DFT results

With mBEEF, we obtain for Ni7Rh3 (C2/m) a density of states within about 0.2 eV of the Fermi level of 0.962 states/eV per atom, a spin polarisation near the Fermi level of -53.73 % and a largest spin moment on one atom of 0.916 μB.
Calculations on tetragonal HfSiS(001) grown on cubic hafnium oxide (110) with r2SCAN+rVV10 (remark: this method failed a lab check: work of separation) yield a work of separation of 0.875 J/m².
With r2SCAN, we obtain for Al3RhSc6 (P21/m) a states at the Fermi level per eV per atom of its element (Sc 3d) of 0.85, a states at the Fermi level per eV per atom of its element (Rh 4d) of 0.32 and a states at the Fermi level per eV per atom of its element (Al 3p) of 0.24.
With r2SCAN+D3(BJ), we obtain for AlTe (R3m) (remark: doubtful: two programs disagree under rev-vdW-DF2) a lattice thermal conductivity along the c axis at 300 K of 1.578 W/(m K).
With r2SCAN, we obtain for NiPbSr3O6 (R-3c) a shear modulus of 60 GPa and a Young's modulus of 153 GPa.
Calculations on Al7Pt (Fm-3m) with PET-OMat-S (machine-learned potential) yield a lowest optical phonon at the zone centre (negative if imaginary) of 44.07 cm⁻¹.
Calculations on the (010) surface of BeCsBr3 (Cmc21) (14.2 Å film) with PBEsol (remark: doubtful: the cells may differ in a second way, such as a distortion that only some of them made, so their differences needn't come from the stated change) yield a surface electron affinity of 1.79 eV.
Calculations on Cu2ZnSnS4 (I-4) with r2SCAN yield a mean Bader charge (Cu) of 0.54 e, a mean Bader charge (Zn) of 0.94 e, a mean Bader charge (Sn) of 1.53 e and a mean Bader charge (S) of -0.89 e.